First-principles data

Within r2SCAN+rVV10 with HSE06 band edges, the Sr$_3$Ti$_2$O$_7$(001) [I4/mmm]/Cu$_2$ZnSnS$_4$(001) [I$\bar{4}$] heterojunction, coincidence cell 2 is found to have a VBO (film relative to the substrate) of -1.66 eV and a CBO (film relative to the substrate) of 0.459 eV. the PbSe(100) [Fm$\bar{3}$m]/GeO$_2$(100) [P4$_2$/mnm] heterojunction was studied in r2SCAN+rVV10 with HSE06 band edges, where its VBO (film relative to the substrate) equals 4.10 eV. Pca21 HfO2(210) on R-3c NaNO3(10-11) was studied in r2SCAN+rVV10 with HSE06 band edges, where its VBO (film relative to the substrate) equals 0.74 eV and its CBO (film relative to the substrate) equals 1.65 eV. P63mc CdSe(11-20) on Pnma SrH2(100) was studied in r2SCAN+rVV10 with HSE06 band edges, where its VBO (film relative to the substrate) equals 0.283 eV and its CBO (film relative to the substrate) equals -2.47 eV. Within r2SCAN+rVV10 with HSE06 band edges, the Mg$_3$Sb$_2$(0001) [P$\bar{3}$m1]/CoAsS(010) [Pca2$_1$] heterojunction is found to have a VBO (film relative to the substrate) of 0.760 eV and a CBO (film relative to the substrate) of -0.506 eV. Within r2SCAN+rVV10 with HSE06 band edges, the Ag$_3$PO$_4$(110) [P$\bar{4}$3n]/ZnGa$_2$O$_4$(110) [Fd$\bar{3}$m] heterojunction is found to have a VBO (film relative to the substrate) of 0.78 eV and a CBO (film relative to the substrate) of -1.87 eV. Within r2SCAN+rVV10 with HSE06 band edges, the SrMg$_2$Bi$_2$(0001) [P$\bar{3}$m1]/Al$_2$O$_3$(0001) [R$\bar{3}$c] heterojunction is found to have a VBO (film relative to the substrate) of 5.07 eV and a CBO (film relative to the substrate) of -2.56 eV. the KF(100) [Fm$\bar{3}$m]/WO$_3$(001) [P4/nmm] heterojunction was studied in r2SCAN+rVV10 with HSE06 band edges, where its VBO (film relative to the substrate) equals 0.657 eV and its CBO (film relative to the substrate) equals 7.39 eV. the TeO$_2$(101) [P4$_1$2$_1$2]/MgF$_2$(100) [P4$_2$/mnm] heterojunction was studied in r2SCAN+rVV10 with HSE06 band edges, where its VBO (film relative to the substrate) equals 3.42 eV and its CBO (film relative to the substrate) equals -2.08 eV. Within r2SCAN+rVV10 with dielectric-dependent hybrid r2SCAN band edges, the Ga$_2$AsP(100) [P$\bar{4}$m2] [zincblende (110)]/ZnGeAs$_2$(110) [I$\bar{4}$2d] heterojunction (remark: not checked against measurements) is found to have a VBO (film relative to the substrate) of -0.31 eV and a CBO (film relative to the substrate) of 0.56 eV. Fm-3m NaI(110) on I-42m Ag2ZnSnS4(110) was studied in r2SCAN+rVV10 with HSE06 band edges, where its VBO (film relative to the substrate) equals -0.50 eV and its CBO (film relative to the substrate) equals 2.65 eV. the KCuO$_2$(010) [Cmcm]/Nd$_2$O$_2$S(0001) [P$\bar{3}$m1] heterojunction was studied in r2SCAN+rVV10 with HSE06 band edges (remark: 4f levels left out), where its VBO (film relative to the substrate) equals 0.615 eV and its CBO (film relative to the substrate) equals -0.334 eV. Within r2SCAN+rVV10 with HSE06 band edges, the NiWO$_4$(010) [P2/c]/Na$_2$Te(111) [Fm$\bar{3}$m] heterojunction is found to have a VBO (film relative to the substrate) of -1.86 eV and a CBO (film relative to the substrate) of -0.69 eV. the MgO(100) [Fm$\bar{3}$m]/CdS(10$\bar{1}$0) [P6$_3$mc] heterojunction was studied in r2SCAN+rVV10 with HSE06 band edges, where its VBO (film relative to the substrate) equals -0.647 eV and its CBO (film relative to the substrate) equals 3.85 eV. Within r2SCAN+rVV10, F-43m AlAs(110) on P-4m2 AlGaAs2(112) [zincblende (110)], fit 2 (remark: not checked against measurements) is found to have a VBO (film relative to the substrate) of -0.29 eV and a CBO (film relative to the substrate) of 0.01 eV. the SiSe$_2$(100) [Ibam]/Mg$_2$PN$_3$(100) [Cmc2$_1$] heterojunction was studied in r2SCAN+rVV10 with HSE06 band edges, where its VBO (film relative to the substrate) equals -1.82 eV and its CBO (film relative to the substrate) equals -4.31 eV. the ZnGeAs$_2$(110) [I$\bar{4}$2d]/ZnSnAs$_2$(110) [I$\bar{4}$2d] heterojunction was studied in r2SCAN+rVV10 with HSE06 band edges (remark: not checked against measurements), where its VBO (film relative to the substrate) equals 0.00 eV and its CBO (film relative to the substrate) equals 0.38 eV. Within r2SCAN+rVV10 with HSE06 band edges, the Sr$_2$NI(10$\bar{1}$1) [R$\bar{3}$m]/Si(100) [Fd$\bar{3}$m] heterojunction is found to have a VBO (film relative to the substrate) of -0.0123 eV and a CBO (film relative to the substrate) of 1.67 eV. Within r2SCAN+rVV10 with HSE06 band edges, the CaPtF$_6$(01$\bar{1}$2) [R$\bar{3}$]/Nb$_2$O$_5$(100) [C2/c] heterojunction is found to have a VBO (film relative to the substrate) of -0.267 eV and a CBO (film relative to the substrate) of 0.273 eV. Within r2SCAN+rVV10 with HSE06 band edges, the SiO$_2$(01$\bar{1}$1) [P3$_2$21]/CdS(110) [F$\bar{4}$3m] heterojunction is found to have a VBO (film relative to the substrate) of -2.22 eV and a CBO (film relative to the substrate) of 3.53 eV. the GaSb(110) [F$\bar{4}$3m]/TiCoSb(110) [F$\bar{4}$3m] heterojunction was studied in r2SCAN+rVV10 with HSE06 band edges, where its VBO (film relative to the substrate) equals 0.31 eV and its CBO (film relative to the substrate) equals -0.47 eV. the KYS$_2$(0001) [R$\bar{3}$m]/AgInS$_2$(101) [I$\bar{4}$2d] heterojunction was studied in r2SCAN+rVV10 with HSE06 band edges, where its VBO (film relative to the substrate) equals 1.29 eV and its CBO (film relative to the substrate) equals 3.08 eV. Fm-3m NaF(100) on Pm-3m SrZrO3(100) was studied in r2SCAN+rVV10 with HSE06 band edges, where its VBO (film relative to the substrate) equals -3.12 eV and its CBO (film relative to the substrate) equals 0.87 eV. Within r2SCAN+rVV10 with HSE06 band edges, the KBr(110) [Fm$\bar{3}$m]/GaAs(110) [F$\bar{4}$3m] heterojunction is found to have a VBO (film relative to the substrate) of -2.47 eV and a CBO (film relative to the substrate) of 1.74 eV. Within r2SCAN+rVV10 with HSE06 band edges, the Na$_2$S(111) [Fm$\bar{3}$m]/BaAgP(0001) [P6$_3$/mmc] heterojunction is found to have a VBO (film relative to the substrate) of -2.99 eV and a CBO (film relative to the substrate) of -0.14 eV. the ZnGeAs$_2$(110) [I$\bar{4}$2d]/Si$_3$Ge(112) [P$\bar{4}$m2] [diamond structure (110)] heterojunction was studied in r2SCAN+rVV10 (remark: not checked against measurements), where its VBO (film relative to the substrate) equals -0.04 eV and its CBO (film relative to the substrate) equals 0.10 eV. the Zn$_2$SnO$_4$(011) [Imma] [spinel (111)]/K$_3$As(10$\bar{1}$0) [P6$_3$/mmc] heterojunction was studied in r2SCAN+rVV10 with HSE06 band edges, where its VBO (film relative to the substrate) equals -2.89 eV and its CBO (film relative to the substrate) equals -0.80 eV. Within r2SCAN+rVV10 with HSE06 band edges, the CsF(100) [Fm$\bar{3}$m]/BaZrN$_2$(001) [P4/nmm] heterojunction is found to have a VBO (film relative to the substrate) of -4.70 eV and a CBO (film relative to the substrate) of 0.663 eV. Within r2SCAN+rVV10 with HSE06 band edges, the Ga$_2$O$_3$(01$\bar{1}$2) [R$\bar{3}$c]/Cu$_3$TaS$_4$(110) [P$\bar{4}$3m] heterojunction is found to have a VBO (film relative to the substrate) of -2.41 eV and a CBO (film relative to the substrate) of -0.627 eV. the Si$_3$Ge(112) [P$\bar{4}$m2] [diamond structure (110)]/SiGe(110) [F$\bar{4}$3m] heterojunction was studied in r2SCAN+rVV10 (remark: not checked against measurements), where its VBO (film relative to the substrate) equals -0.18 eV and its CBO (film relative to the substrate) equals -0.41 eV. Within r2SCAN+rVV10 with HSE06 band edges, a P4_2/mnm MgF2 (101)/P6_3/mmc BaNiO3 (10-10) junction is found to have a VBO (film relative to the substrate) of -3.28 eV and a CBO (film relative to the substrate) of 3.16 eV. Within r2SCAN+rVV10 with HSE06 band edges, the AlN(11$\bar{2}$0) [P6$_3$mc]/Si$_3$N$_4$(10$\bar{1}$0) [P31c] heterojunction is found to have a VBO (film relative to the substrate) of -0.79 eV and a CBO (film relative to the substrate) of -1.29 eV.